DFT results

monoclinic SrCu3S3O [#6]
functional: r²SCAN+D3(BJ)-ATM
unit cell volume (8 atoms): 152.2 Å³

orthorhombic CaVO3
functional: r²SCAN+U
volume of the unit cell (20 atoms): 215.4 Å³

infinite-layer SrCuO2 [#123]
functional: r2SCAN
unit cell volume (4 atoms): 52.62 Å³
volume per atom: 13.16 Å³

tetragonal Sc2InAl [#123]
functional: r2SCAN
cell volume V: 83.20 Å³
number of formula units Z: 1
volume per atom: 20.80 Å³

tetragonal Ga6P3As2Sb [#115]
functional: r2SCAN
cell volume: 268.5 Å³
number of atoms in the cell: 12

hexagonal CuCd4As3 [#187]
functional: PBEsol
unit cell volume (8 atoms): 169.5 Å³
volume per atom: 21.19 Å³

Ir2GeSi [Fm-3m]
functional: SevenNet-0 (machine-learned potential)
unit-cell volume: 229.6 Å³
number of formula units Z: 4

tetragonal AgIn2Ge2 [#141]
functional: WC
unit cell volume (20 atoms): 455.2 Å³

orthorhombic ZrSnSe3S [#31]
functional: r²SCAN+rVV10
cell volume V: 309.2 Å³
number of atoms in the cell: 12

rhombohedral Zn2ScSbO6 [#146]
functional: r²SCAN+rVV10
unit cell volume (hexagonal axes, 30 atoms): 330.0 Å³

tetragonal Ba2CdWO6 [#87]
functional: PBEsol
volume of the conventional unit cell: 287.0 Å³
number of atoms in the cell: 20

tetragonal Cs2KRbTe2 [#115]
functional: r²SCAN+D3(BJ)-ATM
conventional cell volume: 322.9 Å³
number of atoms in the cell: 6

rhombohedral CdZnSe2 [#160]
functional: r²SCAN+D3(BJ)-ATM
volume of the unit cell (hexagonal axes): 304.5 Å³
number of formula units Z: 3

rhombohedral InGaZnO4 [#160]
functional: optB88-vdW
unit-cell volume (hexagonal axes, Z = 3): 256.4 Å³
volume per atom: 12.21 Å³

Y2Ni2Sn3 [Cmcm]
functional: r2SCAN
volume of the conventional unit cell: 593.0 Å³
number of atoms in the cell: 28

triclinic MnSnF4 [#2]
functional: r²SCAN+U
unit cell volume (Z = 2): 175.1 Å³

MgGeSn2O6 [R3]
functional: PBE
unit cell volume (hexagonal axes, Z = 3): 380.9 Å³

tetragonal Ti3Zn [#139]
functional: r2SCAN
unit cell volume (Z = 2): 128.7 Å³
volume per atom: 16.09 Å³

orthorhombic LaNi4Ge [#65]
functional: PET-OMat-S (machine-learned potential)
conventional cell volume (Z = 2): 177.6 Å³
volume per atom: 14.80 Å³

hexagonal Co6NiRh [#187]
functional: r2SCAN
cell volume V: 89.20 Å³
number of formula units Z: 1
volume per atom: 11.15 Å³

monoclinic CdHg3S4 [#7]
functional: HSE06
unit cell volume: 415.3 Å³
number of formula units Z: 2

orthorhombic SrSbF5 [#57]
functional: r²SCAN+rVV10
conventional cell volume (28 atoms): 422.5 Å³

tetragonal CaAl [#139]
functional: r2SCAN
conventional cell volume (16 atoms): 412.3 Å³
volume per atom: 25.77 Å³

orthorhombic Ca3Pt2Ge2 [#57]
functional: r2SCAN
unit-cell volume (Z = 4): 613.8 Å³
volume per atom: 21.92 Å³